r²SCAN+rVV10 predicts that ML WSSe (Se side down) in contact with Co(101̄0) has an ideal work of separation (unrelaxed) of 0.928 J m⁻², an interlayer spacing at the contact of 2.314 Å, a WF of the contact of 4.844 eV and a vacuum level with the sheet relative to that without it of -0.008 eV. r²SCAN+rVV10 gives ML α-In₂Se₃ (octahedral In down) in contact with Ti₂CCl₂ an ideal work of separation (unrelaxed) of 0.244 J m⁻², an interlayer spacing at the contact of 3.426 Å, a WF of the contact of 4.643 eV and a vacuum level with the sheet relative to that without it of -0.676 eV. r²SCAN+rVV10 gives monolayer HfS2 on ZrN(100) an ideal work of separation (unrelaxed) of 1.77 J m⁻², an interlayer spacing at the contact of 2.68 Å, a WF of the contact of 2.15 eV and a vacuum level with the sheet relative to that without it of 2.83 eV. r²SCAN+rVV10 predicts that ML ZrS₂ in contact with Sb(0001) has an ideal work of separation (unrelaxed) of 0.283 J m⁻², an interlayer spacing at the contact of 3.27 Å and a WF of the contact of 4.20 eV. r²SCAN+rVV10 predicts that ML arsenene in contact with Cd(0001) has an ideal work of separation (unrelaxed) of 0.438 J m⁻², an interlayer spacing at the contact of 3.168 Å and a WF of the contact of 3.945 eV. r²SCAN+rVV10 gives ML MoSi₂N₄ in contact with Sn(101) an ideal work of separation (unrelaxed) of 0.294 J m⁻², an interlayer spacing at the contact of 3.424 Å, a WF of the contact of 4.258 eV and a vacuum level with the sheet relative to that without it of -0.316 eV. r²SCAN+rVV10 predicts that ML PtSe₂ in contact with MoSi₂(110) has an ideal work of separation (unrelaxed) of 1.108 J m⁻², an interlayer spacing at the contact of 2.615 Å, a WF of the contact of 4.109 eV and a vacuum level with the sheet relative to that without it of 0.735 eV. r²SCAN+rVV10 gives monolayer PtSe2 on Ti3C2Cl2 an ideal work of separation (unrelaxed) of 0.244 J m⁻², an interlayer spacing at the contact of 3.417 Å, a WF of the contact of 4.523 eV and a vacuum level with the sheet relative to that without it of 0.153 eV.